First-principles data

crystal & space group & functional & CBM effective mass [m_e] \\
\hline
BiZnAsBr2 & Pm & r²SCAN+D4 & 0.16 \\